Computed values

CsNaGeF6 (Pbcm)
functional: DFT-r2SCAN
hole effective mass along [001]: 5.7 m0

monoclinic Cd1 K1 Li1 S2 (C2/m)
functional: r²SCAN+rVV10
effective hole mass along a direction 5° from the a axis: 0.69 m0
hole effective mass along b: 1.7 m0
hole effective mass at 5° from the normal to the ab plane: 5.3 m0

monoclinic KPb$_{2}$Br$_{5}$
functional: r²SCAN+rVV10
hole effective mass at 11 degrees from the crystallographic c direction: 1.2 m0
hole effective mass along b: 2.7 m0
hole eff. mass (11° from bc-plane normal): 2.8 m0

trigonal Br6 In1 Sn1 Tm1 (P312)
functional: r²SCAN+rVV10
hole eff. mass (ab plane): 1.0 m0
hole effective mass along [001]: 3.1 m0

monoclinic Ag1 F6 Rb1 Tl1 (C2)
functional: DFT-r2SCAN
effective hole mass along a direction 5° from the a axis: 7.4 m0

Ca2ZnSb2 (Cmc21)
functional: r²SCAN+rVV10
hole effective mass along [001]: 0.19 m0
hole effective mass along b: 0.67 m0
m$_{h}$* (∥ a): 0.81 m0

InGaSiF6 (P3m1)
functional: DFT-r2SCAN
hole eff. mass (ab plane): 4.0 m0
hole effective mass along [001]: 17 m0

RbLi2VSe4 (I-42m)
functional: r²SCAN+rVV10
hole eff. mass (ab plane): 1.7 m0
hole effective mass along [001]: 1.1 m0